Calculated properties

According to DFT (r2SCAN), Th2Ge in I4/mcm has a number of 6d electrons per thorium atom in filled states of 2.9, an occupied Th 6d band centre relative to EF of -1.51 eV, a number of 5f electrons per thorium atom in filled states of 0.4, an occupied Th 5f band centre relative to EF of -1.18 eV, a number of 4s electrons per germanium atom in filled states of 1.3 and an occupied Ge 4s band centre relative to EF of -8.26 eV.

At the r2SCAN+rVV10 level, I4/mmm KrF2(112) with a Fm-3m Al(100) overlayer shows a minimum atom–atom distance between film and substrate of 1.81 Å and an interfacial dipole shift of -1.62 eV.

According to hybrid DFT (HSE06), monoclinic Tl4NaCl5 in C2/m has a computed min. direct gap of 3.44 eV, a computed band gap with SOC of 3.09 eV and a computed smallest direct gap including spin–orbit coupling (SOC) of 3.24 eV.

According to DFT (r2SCAN), cristobalite SiO2 in P4_12_12 has a conduction-band density-of-states effective mass of 0.54 m0, an effective DOS Nc (T = 300 K) of 9.9e+18 cm⁻³, a gap to the next-higher conduction band of 2.96 eV, a hole effective mass mp* of 2.5 m0, a valence-band density-of-states effective mass of 2.2 m0 and a Nv at 300 K of 8.2e+19 cm⁻³.

At the r2SCAN+rVV10 level, monoclinic NpPaK2S4 in P2/m shows a number of 3p electrons per potassium atom in filled states of 6.0, an occupied K 3p band centre relative to EF of -15.22 eV, a number of 6d electrons per protactinium atom in filled states of 2.5, a number of 5f electrons per protactinium atom in filled states of 1.8, an occupied Pa 5f band centre relative to EF of -1.23 eV and a number of 6d electrons per neptunium atom in filled states of 2.0.

At the r2SCAN+rVV10 level, monoclinic Nb5Se8 in C2/m shows an interlayer sliding barrier of 2.17 meV/Å^2 and a barrier height for layer gliding (at the higher-barrier gap where there are two) of 2.17 meV/Å^2.

According to DFT (PBEsol), Cs2U2O7 in C2/m has a cell parameter a of 14.49 Å, a unit-cell edge length b of 4.298 Å, a c lattice constant of 7.502 Å and a β angle of the conventional unit cell of 113.3 °.

According to r2SCAN + SOC, monoclinic C7H5O2I in P2_1 has a SOC-induced valence-band spin splitting of 10 meV, a valence-band spin-splitting coefficient α of 0.05 eV Å and a spin splitting ΔCB of 0.00 meV.

According to r2SCAN with hybrid band edges, a-Al0.7Ga0.3O1.5 in contact with 1L-WSe2 (remark: a learned potential made the glass; this method failed its lab check) has a hole barrier height of 4.136 eV.

At the DFT (r2SCAN) level, tetragonal InAgBa2O4 in P4/mmm shows an average electron effective mass of 0.34 m0.

At the r2SCAN + SOC level, TlHP2O6 in P-1 shows a SOC-induced valence-band spin splitting of 0.00 meV, a valence-band spin-splitting coefficient α of 0.00 eV Å, a spin splitting ΔCB of 0.00 meV and a SOC-induced spin-splitting parameter α (conduction band) of 0.00 eV Å.

According to r2SCAN with HSE06 band edges, Li at the Mg position in orthorhombic ordered Mg0.5Zn0.5S in Pmc2_1 has a luminescence band width at 300 K for capture of an electron by the defect with charge 0 of 0.46 eV.

According to DFT (r2SCAN), tetragonal Pt9MnCr2 in P4/mmm has a magnitude of the Cr spin magnetic moment with spin-orbit coupling of 3.13 μ_B and a magnitude of the Mn spin magnetic moment with spin-orbit coupling of 4.09 μ_B.

According to r2SCAN+rVV10 with HSE06 band edges, Fm-3m Xe(111) on I41/a BaAu2O4(110) has a hole barrier from the film into the substrate of -1.91 eV and an electron barrier from the substrate into the film of 2.06 eV.

According to DFT (r2SCAN), Ir2CuAl4 in R-3m has a shortest Ir–Al distance of 2.48 Å and a shortest Cu–Al distance of 2.61 Å.

According to DFT (r2SCAN), MoO in P-3m1 has a cell volume per atom of 12.9 A^3/atom.

According to r2SCAN + SOC, hole carriers in monoclinic V2O5 in C2/m has a S at carrier concentration 1e+18 cm⁻³ and T = 600 K of 813 uV/K, a S at carrier concentration 1e+19 cm⁻³ and T = 600 K of 614 uV/K, a S at carrier concentration 1e+20 cm⁻³ and T = 600 K of 416 uV/K and a S at carrier concentration 1e+21 cm⁻³ and T = 600 K of 220 uV/K.

At the r2SCAN+rVV10 level, Si29.8Ca6.1O60.9N3.2 glass (remark: a learned potential made the glass; this method failed its lab check; its conductivities tend to be low) shows a κAF at 300 K of 0.897 W m-1 K-1 and a thermal diffusivity (300 K) of 0.495 mm²/s.

At the r2SCAN+rVV10 level, tetragonal Sn2RbBr5 in I4/mcm shows a mean Bader effective charge QB of Rb of 0.85 e, a mean Bader effective charge QB of Sn of 1.19 e and a mean Bader effective charge QB of Br of -0.64 e.

At the DFT (r2SCAN) level, tetragonal Ru5TaTi4 in P4/mmm shows a computed VBM–CBM gap of 0.00 eV.

At the DFT (PBEsol) level, Pb3Hg2Te5 in R-3m shows a heat of formation of -0.21 eV/atom.

According to DFT (r2SCAN), alpha-Mg (biaxial ε∥ = +1%, (0001) plane) (remark: doubtful: the k-mesh, or the interpolation on it, may be too coarse) has an E_strain of 1.066 meV atom⁻¹ and a ⟨σ∥⟩ (tension positive) of 0.851 GPa.

At the DFT (r2SCAN) level, cubic TlCu4Gd in F-43m shows a ηQ(Tl) of 0.25.

At the DFT (r2SCAN) level, TiCrB in C2/m shows a ⟨V_Bader⟩(Ti) of 9.4 Å³, a ⟨V_Bader⟩(Cr) of 12.5 Å³ and a ⟨V_Bader⟩(B) of 10.7 Å³.

At the DFT (r2SCAN) level, hexagonal Pd5Ba in P6/mmm shows a shear modulus μ of 42 GPa and a modulus of elasticity of 111 GPa.

At the DFT (r2SCAN) level, Ba3NdRu2O9 in P63/mmc shows an electric field gradient (EFG) Vzz at ruthenium nuclei of -9.94 ×10²¹ V/m², a ηQ(Ru) of 0.08, a magnitude of the Ru quadrupole coupling constant of 111 MHz and a highest Ru NQR frequency of 33.1 MHz.

At the DFT (r2SCAN) level, monoclinic Ca3Si2As4 in P2_1/c shows an average electron effective mass of 0.53 m0.

According to DFT (r2SCAN), BaAgGe in P-6m2 (remark: doubtful: two programs disagree under PBEsol) has an electrical resistivity at 300 K of 54.7 μΩ·cm.

According to TM, tetragonal ZnMgSi2As4 in I-4 has an average electron effective mass of 0.34 m0.

At the r2SCAN+U level, YBi2NiO6 in R3 shows a shear modulus μ of 40.2 GPa, a modulus of elasticity of 109 GPa, a Poisson's ratio (μ) of 0.35, a mass per unit volume of 7.87 g/cm³, a bulk modulus under hydrostatic loading of 118 GPa and a universal anisotropy factor AU of 0.37.

According to r2SCAN0, rock-salt AgBr has an isotropic modulus of rigidity of 10.6 GPa, an isotropic modulus of elasticity E of 29.5 GPa, a Poisson's ratio of a randomly oriented polycrystal of 0.387, a C11 of 63.9 GPa, a C12 of 33.4 GPa and a C13 of 33.4 GPa. As measured, it has a shear modulus of 9 GPa (rocksalt), a Young's modulus of 24.7 GPa, a Poisson's ratio of 0.399 (rock salt, single crystal, 300 K, Hill average of measured single-crystal constants, ultrasonic pulse), a C11 of 56.3 GPa (bromyrite, single crystal, 299 K) and a C12 of 32.8 GPa (cubic, single crystal, 298 K).

At the hybrid DFT (HSE06) level, a scandium–oxygen divacancy in bixbyite Sc2O3 (remark: the host may rearrange around v_O–v_Sc(+2); shallow levels aren't counted) shows a highest stable charge state q_max of 2 e.